crystal; space group; system; method; remark; result
Sr₂CoZnO₂S₂; P3m1; using the Sr₂CoZnO₂Se₂ cell parameters; DFT-HSE06; -; magnetic moment 0.38 μB per atom
Ag2CdZn3Ga2S8; P1; at 300 K; DFT-r2SCAN; -; "lattice thermal conductivity (a) 3.2 W/(m K); lattice thermal conductivity (b) 3.0 W/(m K); lattice thermal conductivity (c) 3.0 W/(m K)"
BaTiNb₂O₈; P3̄m1; under uniaxial strain of +3% in the [112̄0] direction, other dimensions fixed; DFT-PBEsol; -; calculated smallest direct gap 2.927 eV
BaLa₂CrO₅; Immm; -; r2SCAN+U; "has imaginary modes; may be too low, without LO-TO splitting"; highest phonon frequency 730 cm-1
MgMn3Te4; P-4m2; at 300 K; r2SCAN+rVV10; -; "median free path (heat carriers) 210 nm; median speed (heat carriers) 1.7 km/s; median lifetime (heat carriers) 110 ps"
SrMgGe; Pnma; point defect Mg(Sr), in the growth environment that most promotes this defect; r2SCAN with HSE06 band edges; -; formation energy with Fermi level at valence band top (charge 0) 0.58 eV
Na₂HgSiSSe₃; Cm; -; PET-OMAD-S (machine-learned potential); -; lowest optical phonon at the zone centre (negative if imaginary) 46.44 cm⁻¹
LaMgPdZn2; Imm2; -; DFT-r2SCAN; -; "unscreened plasma energy of free electrons 5.27 eV; least unscreened plasma energy over polarisations 4.88 eV; lowest plasmon 11.53 eV; plasmonic quality −ε1/ε2 at 633 nm 0.50; sunlight absorbed by an opaque piece 31 %; daylight through a 10 nm film 30 %"
InGeTaO6; P-31c; holes; r2SCAN+SOC; -; "Seebeck coefficient at 600 K (doping 1e+18 per cm³) 853 μV/K; Seebeck coefficient at 600 K (doping 1e+19 per cm³) 655 μV/K; Seebeck coefficient at 600 K (doping 1e+20 per cm³) 457 μV/K; Seebeck coefficient at 600 K (doping 1e+21 per cm³) 260 μV/K"
amorphous Zr₀.₈₇Y₀.₁₃Ox; -; -; r2SCAN+rVV10; "a learned potential made the glass; this method failed its lab check; its conductivities tend to be low"; Allen-Feldman thermal conductivity (600 K) 1.23 W/(m K)
Ca₄Ga₂N; I4₁/amd; -; DFT-PBEsol; -; formation energy -0.64 eV per atom
NiGe2; Cmce; Ge 3d core level, reference: germanium, in space group 227; DFT-r2SCAN; -; "binding energy from the Fermi level 29.27 eV; binding energy shift -0.09 eV; initial state part of the shift 0.31 eV; screening part of the shift -0.40 eV"
Nb(110)/CuGaO₂(011̄2) interface; -; -; r2SCAN+rVV10; this method failed a lab check: work of separation; work of separation 2.39 J/m²
YCo₄B; P6/mmm; point defect V(Co)[0], 2c site (1/3, 2/3, 0), Co-rich conditions; DFT-r2SCAN; -; "unrelaxed formation energy 1.49 eV; change of net moment -1.4 μB"
Co₅Ru₄Ni; P3m1; -; MS-B86bl; doubtful: it includes the strain energy of another functional's geometry; formation energy 0.15 eV per atom
Na₄CrV₃O₈; C2/m; -; r2SCAN+U; -; volume 10.4 Å³ per atom